compound, space group, system, theory, change in distance of the outermost Al atoms from the slab midplane on relaxation [Å]
ZrAl8C7, "R-3m, No. 166", "(10-14) surface plane, terminated by half a layer of Al over C", r²SCAN, -0.24